Simulation summary

monoclinic Li3TlCl6 [C2/m, monoclinic] / r²SCAN+rVV10, harmonic / edge wavenumber ratio ν_high/ν_low for the first gap in the r2SCAN lattice vibration spectrum (1 in the absence of a gap): 1 / DFT-r2SCAN zero point energy: 32.2 meV/atom / vibrational entropy S_vib at 298 K (r2SCAN): 339 J/(mol K)
cubic SrIrSi [P213, cubic] / r²SCAN, harmonic / edge wavenumber ratio ν_high/ν_low for the first gap in the r2SCAN lattice vibration spectrum (1 in the absence of a gap): 1.16 / DFT-r2SCAN zero point energy: 31.0 meV/atom / vibrational entropy S_vib at 298 K (r2SCAN): 113.1 J/(mol K)
cubic Cs2TlIrCl6 [Fm-3m, cubic], element: Cs / r²SCAN, harmonic / edge wavenumber ratio ν_high/ν_low for the first gap in the r2SCAN lattice vibration spectrum (1 in the absence of a gap): 1.47 / DFT-r2SCAN zero point energy: 23.4 meV/atom / vibrational entropy S_vib at 298 K (r2SCAN): 461 J/(mol K) / mean vibration frequency of cesium atoms with the r²SCAN meta-GGA: 42 1/cm / ⟨F⟩_Cs (r²SCAN): 15 N/m / 1D u_rms(Cs) at 0 K (r2SCAN): 0.0572 Å
cubic LaPdSb [F-43m, cubic], element: Pd / r²SCAN, harmonic / edge wavenumber ratio ν_high/ν_low for the first gap in the r2SCAN lattice vibration spectrum (1 in the absence of a gap): 1 / DFT-r2SCAN zero point energy: 19.3 meV/atom / vibrational entropy S_vib at 298 K (r2SCAN): 132.0 J/(mol K) / mean vibration frequency of palladium atoms with the r²SCAN meta-GGA: 82 1/cm / ⟨F⟩_Pd (r²SCAN): 47 N/m / 1D u_rms(Pd) at 0 K (r2SCAN): 0.0462 Å
orthorhombic LiCl·6H2O [Fmm2, orthorhombic] / r²SCAN+D3, harmonic / edge wavenumber ratio ν_high/ν_low for the first gap in the r2SCAN lattice vibration spectrum (1 in the absence of a gap): 1.31 / DFT-r2SCAN zero point energy: 215.5 meV/atom / vibrational entropy S_vib at 298 K (r2SCAN): 276 J/(mol K) / constant-volume heat capacity at 298 K (r2SCAN, harmonic approximation): 252 J/(mol K)
hexagonal BaPtC3 [P6/mmm, hexagonal] / r²SCAN, harmonic / edge wavenumber ratio ν_high/ν_low for the first gap in the r2SCAN lattice vibration spectrum (1 in the absence of a gap): 1 / DFT-r2SCAN zero point energy: 103.4 meV/atom / vibrational entropy S_vib at 298 K (r2SCAN): 108.0 J/(mol K)
rock-salt aluminum nitride (AlN) / r²SCAN, harmonic / edge wavenumber ratio ν_high/ν_low for the first gap in the r2SCAN lattice vibration spectrum (1 in the absence of a gap): 1 / DFT-r2SCAN zero point energy: 93.0 meV/atom / vibrational entropy S_vib at 298 K (r2SCAN): 20.0 J/(mol K) / constant-volume heat capacity at 298 K (r2SCAN, harmonic approximation): 31.4 J/(mol K); vs expt.: AlN (P63mc): standard entropy = 20.8 J/(mol K) (298 K), heat capacity = 30.4 J/(mol K) (ceramic, 298 K, hot-pressed)
MgCo2B2 [I4/mmm] / r²SCAN, harmonic / edge wavenumber ratio ν_high/ν_low for the first gap in the r2SCAN lattice vibration spectrum (1 in the absence of a gap): 1.31 / DFT-r2SCAN zero point energy: 69.1 meV/atom / vibrational entropy S_vib at 298 K (r2SCAN): 81.0 J/(mol K)
cubic arsenic trioxide (As4O6) / r²SCAN+rVV10, harmonic / edge wavenumber ratio ν_high/ν_low for the first gap in the r2SCAN lattice vibration spectrum (1 in the absence of a gap): 1.69 / DFT-r2SCAN zero point energy: 66.8 meV/atom / vibrational entropy S_vib at 298 K (r2SCAN): 212 J/(mol K); vs expt.: standard entropy = 214.2 J/(mol K) (cubic, 298 K)
CsCu4S3 [P4/mmm], element: Cu / r²SCAN, harmonic / edge wavenumber ratio ν_high/ν_low for the first gap in the r2SCAN lattice vibration spectrum (1 in the absence of a gap): 1.1 / DFT-r2SCAN zero point energy: 26.6 meV/atom / vibrational entropy S_vib at 298 K (r2SCAN): 321.6 J/(mol K) / mean vibration frequency of copper atoms with the r²SCAN meta-GGA: 98 1/cm / ⟨F⟩_Cu (r²SCAN): 49 N/m / 1D u_rms(Cu) at 0 K (r2SCAN): 0.0588 Å
tetragonal Re3SnAs6 [I4/mmm, tetragonal], element: Sn / r²SCAN+rVV10, harmonic / edge wavenumber ratio ν_high/ν_low for the first gap in the r2SCAN lattice vibration spectrum (1 in the absence of a gap): 1 / DFT-r2SCAN zero point energy: 35.0 meV/atom / vibrational entropy S_vib at 298 K (r2SCAN): 296 J/(mol K) / mean vibration frequency of tin atoms with the r²SCAN meta-GGA: 156 1/cm / ⟨F⟩_Sn (r²SCAN): 194 N/m / 1D u_rms(Sn) at 0 K (r2SCAN): 0.0323 Å
hexagonal SrPd3Zn2 [P6/mmm, hexagonal], at: L / r²SCAN, harmonic / edge wavenumber ratio ν_high/ν_low for the first gap in the r2SCAN lattice vibration spectrum (1 in the absence of a gap): 1.06 / DFT-r2SCAN zero point energy: 24.8 meV/atom / vibrational entropy S_vib at 298 K (r2SCAN): 232.8 J/(mol K) / frequency of the lowest-lying L-point phonon mode with the r²SCAN functional (negative if unstable): 35 1/cm
rhombohedral K2Na2BaSb2 [R-3m, rhombohedral], element: Ba / r²SCAN, harmonic / edge wavenumber ratio ν_high/ν_low for the first gap in the r2SCAN lattice vibration spectrum (1 in the absence of a gap): 1.3 / DFT-r2SCAN zero point energy: 18.5 meV/atom / vibrational entropy S_vib at 298 K (r2SCAN): 329.0 J/(mol K) / mean vibration frequency of barium atoms with the r²SCAN meta-GGA: 63 1/cm / ⟨F⟩_Ba (r²SCAN): 41 N/m
hexagonal Nb3Te4 [P63/m, hexagonal], element: Te / r²SCAN+rVV10, harmonic / edge wavenumber ratio ν_high/ν_low for the first gap in the r2SCAN lattice vibration spectrum (1 in the absence of a gap): 1 / DFT-r2SCAN zero point energy: 27.1 meV/atom / vibrational entropy S_vib at 298 K (r2SCAN): 256.9 J/(mol K) / mean vibration frequency of tellurium atoms with the r²SCAN meta-GGA: 129 1/cm / ⟨F⟩_Te (r²SCAN): 143 N/m / 1D u_rms(Te) at 0 K (r2SCAN): 0.0351 Å
InNbF6 [R-3] / r²SCAN+rVV10, harmonic / edge wavenumber ratio ν_high/ν_low for the first gap in the r2SCAN lattice vibration spectrum (1 in the absence of a gap): 1.08 / DFT-r2SCAN zero point energy: 46.5 meV/atom / vibrational entropy S_vib at 298 K (r2SCAN): 268.0 J/(mol K)
tetragonal LiGe [P4/mmm, tetragonal] / r²SCAN, harmonic / edge wavenumber ratio ν_high/ν_low for the first gap in the r2SCAN lattice vibration spectrum (1 in the absence of a gap): 1.21 / DFT-r2SCAN zero point energy: 39.4 meV/atom / vibrational entropy S_vib at 298 K (r2SCAN): 58.4 J/(mol K) / constant-volume heat capacity at 298 K (r2SCAN, harmonic approximation): 45.0 J/(mol K)
chalcopyrite silver gallium selenide (AgGaSe2) [I-42d, tetragonal], element: Ag / r²SCAN, harmonic / edge wavenumber ratio ν_high/ν_low for the first gap in the r2SCAN lattice vibration spectrum (1 in the absence of a gap): 1.06 / DFT-r2SCAN zero point energy: 25.6 meV/atom / vibrational entropy S_vib at 298 K (r2SCAN): 164.0 J/(mol K) / mean vibration frequency of silver atoms with the r²SCAN meta-GGA: 72 1/cm / ⟨F⟩_Ag (r²SCAN): 47 N/m / 1D u_rms(Ag) at 0 K (r2SCAN): 0.0555 Å; vs expt.: standard entropy = 159.6 J/(mol K) (298 K, EMF)
orthorhombic SrScO(BO3) [Pnma, orthorhombic] / r²SCAN, harmonic / edge wavenumber ratio ν_high/ν_low for the first gap in the r2SCAN lattice vibration spectrum (1 in the absence of a gap): 1.04 / DFT-r2SCAN zero point energy: 83.7 meV/atom / vibrational entropy S_vib at 298 K (r2SCAN): 122.5 J/(mol K)
orthorhombic calcium chloride (CaCl2) [Pnnm, orthorhombic] / r²SCAN, harmonic / edge wavenumber ratio ν_high/ν_low for the first gap in the r2SCAN lattice vibration spectrum (1 in the absence of a gap): 1 / highest lattice vibrational frequency from the r2SCAN meta-GGA: 319 1/cm / r2SCAN wavenumber of the lowest Γ-point optical phonon (negative when imaginary): 44 1/cm / constant-volume heat capacity at 298 K (r2SCAN, harmonic approximation): 70.8 J/(mol K); vs expt.: heat capacity = 72.59 J/(mol K)
monoclinic Zn2Se2·5H2O [C2, monoclinic] / r²SCAN+D4, harmonic / edge wavenumber ratio ν_high/ν_low for the first gap in the r2SCAN lattice vibration spectrum (1 in the absence of a gap): 1.06 / DFT-r2SCAN zero point energy: 188.7 meV/atom / vibrational entropy S_vib at 298 K (r2SCAN): 327 J/(mol K) / constant-volume heat capacity at 298 K (r2SCAN, harmonic approximation): 258 J/(mol K)
tetragonal Pt5SnP [P4/mmm, tetragonal] / r²SCAN, harmonic / edge wavenumber ratio ν_high/ν_low for the first gap in the r2SCAN lattice vibration spectrum (1 in the absence of a gap): 1.34 / DFT-r2SCAN zero point energy: 24.2 meV/atom / vibrational entropy S_vib at 298 K (r2SCAN): 290.5 J/(mol K)
tetragonal ZnAl2GeN4 [I-4, tetragonal], element: Ge / r²SCAN+rVV10, harmonic / edge wavenumber ratio ν_high/ν_low for the first gap in the r2SCAN lattice vibration spectrum (1 in the absence of a gap): 1.08 / DFT-r2SCAN zero point energy: 88.7 meV/atom / vibrational entropy S_vib at 298 K (r2SCAN): 104.8 J/(mol K) / mean vibration frequency of germanium atoms with the r²SCAN meta-GGA: 280 1/cm / ⟨F⟩_Ge (r²SCAN): 438 N/m / 1D u_rms(Ge) at 0 K (r2SCAN): 0.0324 Å
trigonal Tl2BaTe2 [P-3m1, trigonal], element: Ba / r²SCAN+rVV10, harmonic / edge wavenumber ratio ν_high/ν_low for the first gap in the r2SCAN lattice vibration spectrum (1 in the absence of a gap): 1 / DFT-r2SCAN zero point energy: 12.7 meV/atom / vibrational entropy S_vib at 298 K (r2SCAN): 279.0 J/(mol K) / constant-volume heat capacity at 298 K (r2SCAN, harmonic approximation): 123.5 J/(mol K) / mean vibration frequency of barium atoms with the r²SCAN meta-GGA: 83 1/cm / single-axis r.m.s. atomic displacement √⟨u²⟩ of Ba at T = 298 K (r2SCAN with van der Waals correction): 0.129 Å
trigonal TlCu3S2 [P-3m1, trigonal], element: Tl / r²SCAN, harmonic / edge wavenumber ratio ν_high/ν_low for the first gap in the r2SCAN lattice vibration spectrum (1 in the absence of a gap): 1.42 / DFT-r2SCAN zero point energy: 29.9 meV/atom / vibrational entropy S_vib at 298 K (r2SCAN): 248.4 J/(mol K) / mean vibration frequency of thallium atoms with the r²SCAN meta-GGA: 35 1/cm / ⟨F⟩_Tl (r²SCAN): 16 N/m / 1D u_rms(Tl) at 0 K (r2SCAN): 0.051 Å; vs expt.: TlCu3S2 (C2/m): standard entropy = 251.8 J/(mol K) (298 K, EMF)
Mg2H(BH4)3 [C2] / r²SCAN, harmonic / edge wavenumber ratio ν_high/ν_low for the first gap in the r2SCAN lattice vibration spectrum (1 in the absence of a gap): 1.39 / DFT-r2SCAN zero point energy: 198.5 meV/atom / vibrational entropy S_vib at 298 K (r2SCAN): 207 J/(mol K) / constant-volume heat capacity at 298 K (r2SCAN, harmonic approximation): 184 J/(mol K)
trigonal NiPdSb2 [P-3m1, trigonal], element: Sb / r²SCAN+rVV10, harmonic / edge wavenumber ratio ν_high/ν_low for the first gap in the r2SCAN lattice vibration spectrum (1 in the absence of a gap): 1.05 / DFT-r2SCAN zero point energy: 25.4 meV/atom / vibrational entropy S_vib at 298 K (r2SCAN): 151.2 J/(mol K) / mean vibration frequency of antimony atoms with the r²SCAN meta-GGA: 128 1/cm / ⟨F⟩_Sb (r²SCAN): 130 N/m / 1D u_rms(Sb) at 0 K (r2SCAN): 0.0354 Å
hexagonal TlScS2 [P63/mmc, hexagonal], element: Tl / r²SCAN+rVV10, harmonic / edge wavenumber ratio ν_high/ν_low for the first gap in the r2SCAN lattice vibration spectrum (1 in the absence of a gap): 1 / DFT-r2SCAN zero point energy: 32.4 meV/atom / vibrational entropy S_vib at 298 K (r2SCAN): 143.2 J/(mol K) / constant-volume heat capacity at 298 K (r2SCAN, harmonic approximation): 92.8 J/(mol K) / mean vibration frequency of thallium atoms with the r²SCAN meta-GGA: 46 1/cm / single-axis r.m.s. atomic displacement √⟨u²⟩ of Tl at T = 298 K (r2SCAN with van der Waals correction): 0.146 Å
tetragonal LiAlSn2As4 [I-4, tetragonal] / r²SCAN+rVV10, harmonic / edge wavenumber ratio ν_high/ν_low for the first gap in the r2SCAN lattice vibration spectrum (1 in the absence of a gap): 1.38 / DFT-r2SCAN zero point energy: 37.2 meV/atom / vibrational entropy S_vib at 298 K (r2SCAN): 259.2 J/(mol K)
trigonal Zr2Te3Br [P3m1, trigonal] / r²SCAN+rVV10, harmonic / edge wavenumber ratio ν_high/ν_low for the first gap in the r2SCAN lattice vibration spectrum (1 in the absence of a gap): 1 / DFT-r2SCAN zero point energy: 22.3 meV/atom / vibrational entropy S_vib at 298 K (r2SCAN): 247.8 J/(mol K) / constant-volume heat capacity at 298 K (r2SCAN, harmonic approximation): 145.2 J/(mol K)
TiTcSi [P-62m] / r²SCAN, harmonic / edge wavenumber ratio ν_high/ν_low for the first gap in the r2SCAN lattice vibration spectrum (1 in the absence of a gap): 1.08 / DFT-r2SCAN zero point energy: 50.3 meV/atom / vibrational entropy S_vib at 298 K (r2SCAN): 66.6 J/(mol K)
tetragonal FrRb2GeF7 [P4/mbm, tetragonal], element: Rb / r²SCAN, harmonic / edge wavenumber ratio ν_high/ν_low for the first gap in the r2SCAN lattice vibration spectrum (1 in the absence of a gap): 1.1 / DFT-r2SCAN zero point energy: 42.3 meV/atom / vibrational entropy S_vib at 298 K (r2SCAN): 372 J/(mol K) / mean vibration frequency of rubidium atoms with the r²SCAN meta-GGA: 77 1/cm / ⟨F⟩_Rb (r²SCAN): 34 N/m / 1D u_rms(Rb) at 0 K (r2SCAN): 0.0536 Å
BaAc2PdO5 [P4/mbm], element: Ba / r²SCAN, harmonic / edge wavenumber ratio ν_high/ν_low for the first gap in the r2SCAN lattice vibration spectrum (1 in the absence of a gap): 1.26 / DFT-r2SCAN zero point energy: 45.1 meV/atom / vibrational entropy S_vib at 298 K (r2SCAN): 269.1 J/(mol K) / mean vibration frequency of barium atoms with the r²SCAN meta-GGA: 68 1/cm / ⟨F⟩_Ba (r²SCAN): 51 N/m / 1D u_rms(Ba) at 0 K (r2SCAN): 0.0462 Å